Calculated properties

PBEsol+DMFT gives tetragonal HfNi₆Sb [P4/mmm, #123] an electronic heat capacity coefficient γ of 9.608 mJ/(mol K²). PBEsol+DMFT predicts that CsCl-type RuSi [Pm-3m] has an electronic heat capacity coefficient γ of 0.518 mJ/(mol K²). PBEsol+DMFT gives tetragonal Ti₃V₂C₃N₂ [I4/mmm, #139] (on the lattice of Hf3V2C3N2) an electronic heat capacity coefficient γ of 17.58 mJ/(mol K²). PBEsol+DMFT predicts that trigonal Ta₂WVSe₈ [P3m1, #156] (on the lattice of Ta2WVS8) has an electronic heat capacity coefficient γ of 28.97 mJ/(mol K²). PBEsol+DMFT predicts that Ti2Ru [Fmmm] has an electronic heat capacity coefficient γ of 8.334 mJ/(mol K²). PBEsol+DMFT gives LiRhSi2 [P21/m] an electronic heat capacity coefficient γ of 2.552 mJ/(mol K²). PBEsol+DMFT gives tetragonal HfZrIr₂Co₂In₂ [P4̄m2, #115] (-1.6% biaxial strain in the (001) plane) an electronic heat capacity coefficient γ of 43.472 mJ/(mol K²). PBEsol+DMFT gives La2NiS [Cmcm] an electronic heat capacity coefficient γ of 7.108 mJ/(mol K²). PBEsol+DMFT gives cubic VCo₂Ge [Fm3̄m, #225] an electronic heat capacity coefficient γ of 39.452 mJ/(mol K²). PBEsol+DMFT predicts that tetragonal Ta₄CoGe [I422, #97] has an electronic heat capacity coefficient γ of 15.354 mJ/(mol K²). PBEsol+DMFT gives Ti3Te4 [C2/m] (at 4.5 GPa) an electronic heat capacity coefficient γ of 20.853 mJ/(mol K²). PBEsol+DMFT gives rhombohedral Zr₂OsCo [R3̄m, #166] (remark: not the ground state) an electronic heat capacity coefficient γ of 21.216 mJ/(mol K²). PBEsol+DMFT gives cubic perovskite BaNiO₃ (on the lattice of SrNiO3) an electronic heat capacity coefficient γ of 5.930 mJ/(mol K²). PBEsol+DMFT predicts that tetragonal TaNi [P4/nmm, #129] (+0.75% biaxial strain in the (001) plane) has an electronic heat capacity coefficient γ of 2.864 mJ/(mol K²). PBEsol+DMFT predicts that cubic Rh₂CuGe [Fm3̄m, #225] has an electronic heat capacity coefficient γ of 4.136 mJ/(mol K²). PBEsol+DMFT predicts that tetragonal Hf₃Ru₂Ga [P4/mmm, #123] has an electronic heat capacity coefficient γ of 8.574 mJ/(mol K²). PBEsol+DMFT predicts that trigonal Sn₂NbSe₂Te₄ [P3m1, #156] has an electronic heat capacity coefficient γ of 12.402 mJ/(mol K²). PBEsol+DMFT gives D022 VPt₃ [I4/mmm, #139] an electronic heat capacity coefficient γ of 17.344 mJ/(mol K²). PBEsol+DMFT gives tetragonal ZrV₄IrGa₂ [I4/mmm, #139] an electronic heat capacity coefficient γ of 25.856 mJ/(mol K²). PBEsol+DMFT predicts that NbSeS [R3m] (1 + 1 superlattice) has an electronic heat capacity coefficient γ of 5.577 mJ/(mol K²). PBEsol+DMFT gives tetragonal HfZrTi₂Fe₂Ru₂ [P4̄m2, #115] an electronic heat capacity coefficient γ of 4.408 mJ/(mol K²). PBEsol+DMFT predicts that monoclinic H₂V₂O₅ [C2/m, #12] (+2.4% biaxial strain in the (001) plane) has an electronic heat capacity coefficient γ of 128.34 mJ/(mol K²). PBEsol+DMFT predicts that orthorhombic Sc₃CoPd₂Ag₃Zn₃ [Imm2, #44] has an electronic heat capacity coefficient γ of 27.08 mJ/(mol K²). PBEsol+DMFT predicts that tetragonal TiV₂N [P4/nmm, #129] has an electronic heat capacity coefficient γ of 8.772 mJ/(mol K²).